1. Ba₃O₉TiWZn (space group P6₃mc, #186): DFT (r2SCAN) bulk/shear modulus ratio 2.38, longitudinal speed of sound 5.30 km s⁻¹, transverse wave speed cT 2.75 km s⁻¹, average sound velocity 3.08 km s⁻¹, T_Debye 382 K, minimum phonon thermal conductivity 1.0 W m⁻¹ K⁻¹
2. AsF₆I₃ (space group P1̄, #2): r²SCAN+rVV10 bulk/shear modulus ratio 2.21, longitudinal speed of sound 2.29 km s⁻¹, transverse wave speed cT 1.22 km s⁻¹, average sound velocity 1.36 km s⁻¹, T_Debye 144 K, minimum phonon thermal conductivity 0.33 W m⁻¹ K⁻¹
3. S₄Sc₂YZr (space group P2/m, #10): DFT (r2SCAN) (remark: metallic, and in good metals electrons carry most of the heat) bulk/shear modulus ratio 2.02, longitudinal speed of sound 6.45 km s⁻¹, transverse wave speed cT 3.52 km s⁻¹, average sound velocity 3.93 km s⁻¹, T_Debye 442 K, minimum phonon thermal conductivity 1.1 W m⁻¹ K⁻¹
4. Na3B5O9·H2O (space group Pca21): DFT (r2SCAN) bulk/shear modulus ratio 1.73, longitudinal speed of sound 7.13 km s⁻¹, transverse wave speed cT 4.07 km s⁻¹, average sound velocity 4.52 km s⁻¹, T_Debye 638 K, minimum phonon thermal conductivity 1.9 W m⁻¹ K⁻¹
5. AsBa₆Bi₂Sb (space group P2₁/c, #14): r²SCAN+rVV10 bulk/shear modulus ratio 2.57, longitudinal speed of sound 2.71 km s⁻¹, transverse wave speed cT 1.37 km s⁻¹, average sound velocity 1.54 km s⁻¹, T_Debye 127 K, minimum phonon thermal conductivity 0.23 W m⁻¹ K⁻¹
6. Al₁₆Hf₆Ni₇ (space group Fm3̄m, #225): DFT (r2SCAN) (remark: metallic, and in good metals electrons carry most of the heat) bulk/shear modulus ratio 1.38, longitudinal speed of sound 6.21 km s⁻¹, transverse wave speed cT 3.77 km s⁻¹, average sound velocity 4.16 km s⁻¹, T_Debye 506 K, minimum phonon thermal conductivity 1.3 W m⁻¹ K⁻¹
7. La₃Sc₂ (space group R3̄m, #166): DFT (r2SCAN) (remark: metallic, and in good metals electrons carry most of the heat) bulk/shear modulus ratio 1.52, longitudinal speed of sound 3.30 km s⁻¹, transverse wave speed cT 1.95 km s⁻¹, average sound velocity 2.16 km s⁻¹, T_Debye 203 K, minimum phonon thermal conductivity 0.40 W m⁻¹ K⁻¹
8. AuO (space group P2₁/c, #14): DFT (r2SCAN) bulk/shear modulus ratio 3.20, longitudinal speed of sound 3.26 km s⁻¹, transverse wave speed cT 1.53 km s⁻¹, average sound velocity 1.73 km s⁻¹, T_Debye 209 K, minimum phonon thermal conductivity 0.59 W m⁻¹ K⁻¹
9. VFeAl12 (space group Amm2): DFT (r2SCAN) (remark: metallic, and in good metals electrons carry most of the heat) bulk/shear modulus ratio 1.59, longitudinal speed of sound 7.65 km s⁻¹, transverse wave speed cT 4.47 km s⁻¹, average sound velocity 4.96 km s⁻¹, T_Debye 593 K, minimum phonon thermal conductivity 1.5 W m⁻¹ K⁻¹
10. Lu11Y5O24 (space group P1): DFT (r2SCAN) bulk/shear modulus ratio 2.21, longitudinal speed of sound 5.62 km s⁻¹, transverse wave speed cT 2.99 km s⁻¹, average sound velocity 3.34 km s⁻¹, T_Debye 410 K, minimum phonon thermal conductivity 1.1 W m⁻¹ K⁻¹
11. AlLa₂Pd₃Zn₄ (space group P4̄m2, #115): DFT (r2SCAN) (remark: metallic, and in good metals electrons carry most of the heat) bulk/shear modulus ratio 4.80, longitudinal speed of sound 3.95 km s⁻¹, transverse wave speed cT 1.60 km s⁻¹, average sound velocity 1.81 km s⁻¹, T_Debye 200 K, minimum phonon thermal conductivity 0.55 W m⁻¹ K⁻¹
12. S₃SiSr (space group C2/m, #12): DFT (r2SCAN) bulk/shear modulus ratio 2.03, longitudinal speed of sound 4.57 km s⁻¹, transverse wave speed cT 2.49 km s⁻¹, average sound velocity 2.78 km s⁻¹, T_Debye 288 K, minimum phonon thermal conductivity 0.64 W m⁻¹ K⁻¹
13. CoF₆Rb₂ (space group Fm3̄m, #225): r²SCAN+U bulk/shear modulus ratio 2.29, longitudinal speed of sound 3.01 km s⁻¹, transverse wave speed cT 1.58 km s⁻¹, average sound velocity 1.77 km s⁻¹, T_Debye 206 K, minimum phonon thermal conductivity 0.53 W m⁻¹ K⁻¹
14. C₃GeNb₄ (space group P6₃/mmc, #194): DFT (r2SCAN) (remark: metallic, and in good metals electrons carry most of the heat) bulk/shear modulus ratio 1.80, longitudinal speed of sound 7.30 km s⁻¹, transverse wave speed cT 4.12 km s⁻¹, average sound velocity 4.58 km s⁻¹, T_Debye 583 K, minimum phonon thermal conductivity 1.6 W m⁻¹ K⁻¹
15. Pd₅Sn₂Y₂ (space group P4/mmm, #123): DFT (r2SCAN) (remark: metallic, and in good metals electrons carry most of the heat) bulk/shear modulus ratio 3.72, longitudinal speed of sound 4.16 km s⁻¹, transverse wave speed cT 1.85 km s⁻¹, average sound velocity 2.09 km s⁻¹, T_Debye 230 K, minimum phonon thermal conductivity 0.60 W m⁻¹ K⁻¹
16. Ga₃MoTi₂ (space group Cmmm, #65): DFT (r2SCAN) (remark: metallic, and in good metals electrons carry most of the heat) bulk/shear modulus ratio 1.89, longitudinal speed of sound 5.87 km s⁻¹, transverse wave speed cT 3.27 km s⁻¹, average sound velocity 3.64 km s⁻¹, T_Debye 436 K, minimum phonon thermal conductivity 1.1 W m⁻¹ K⁻¹
17. NdSF (space group P4/nmm): DFT (r2SCAN) bulk/shear modulus ratio 1.96, longitudinal speed of sound 5.48 km s⁻¹, transverse wave speed cT 3.02 km s⁻¹, average sound velocity 3.36 km s⁻¹, T_Debye 382 K, minimum phonon thermal conductivity 0.93 W m⁻¹ K⁻¹
18. Bi₁₂Pd₄Sr (space group Im3̄, #204): r²SCAN+rVV10 (remark: metallic, and in good metals electrons carry most of the heat) bulk/shear modulus ratio 3.82, longitudinal speed of sound 3.02 km s⁻¹, transverse wave speed cT 1.33 km s⁻¹, average sound velocity 1.50 km s⁻¹, T_Debye 146 K, minimum phonon thermal conductivity 0.34 W m⁻¹ K⁻¹
19. Ir₃Mg₂Si (space group Cmmm, #65): DFT (r2SCAN) (remark: metallic, and in good metals electrons carry most of the heat) bulk/shear modulus ratio 1.70, longitudinal speed of sound 5.12 km s⁻¹, transverse wave speed cT 2.94 km s⁻¹, average sound velocity 3.27 km s⁻¹, T_Debye 405 K, minimum phonon thermal conductivity 1.1 W m⁻¹ K⁻¹
20. Nb3Mn8Ga (space group R3m): DFT (r2SCAN) (remark: metallic, and in good metals electrons carry most of the heat) bulk/shear modulus ratio 1.12, longitudinal speed of sound 5.01 km s⁻¹, transverse wave speed cT 3.20 km s⁻¹, average sound velocity 3.52 km s⁻¹, T_Debye 432 K, minimum phonon thermal conductivity 1.1 W m⁻¹ K⁻¹
21. Hf₂Nb₂TaTi₄ (space group P1̄, #2): DFT (r2SCAN) (remark: metallic, and in good metals electrons carry most of the heat) bulk/shear modulus ratio 2.89, longitudinal speed of sound 4.60 km s⁻¹, transverse wave speed cT 2.24 km s⁻¹, average sound velocity 2.51 km s⁻¹, T_Debye 282 K, minimum phonon thermal conductivity 0.71 W m⁻¹ K⁻¹
22. Ba₂O₈Pb₃ (space group C2/m, #12): DFT (r2SCAN) bulk/shear modulus ratio 3.14, longitudinal speed of sound 4.11 km s⁻¹, transverse wave speed cT 1.94 km s⁻¹, average sound velocity 2.19 km s⁻¹, T_Debye 249 K, minimum phonon thermal conductivity 0.65 W m⁻¹ K⁻¹
23. WC-type CrC (space group P-6m2): DFT (r2SCAN) (remark: metallic, and in good metals electrons carry most of the heat) bulk/shear modulus ratio 1.41, longitudinal speed of sound 10.4 km s⁻¹, transverse wave speed cT 6.28 km s⁻¹, average sound velocity 6.94 km s⁻¹, T_Debye 1026 K, minimum phonon thermal conductivity 3.1 W m⁻¹ K⁻¹
24. Ba₃Ho₄O₉ (space group R32, #155): DFT (r2SCAN) bulk/shear modulus ratio 2.14, longitudinal speed of sound 4.98 km s⁻¹, transverse wave speed cT 2.67 km s⁻¹, average sound velocity 2.98 km s⁻¹, T_Debye 347 K, minimum phonon thermal conductivity 0.88 W m⁻¹ K⁻¹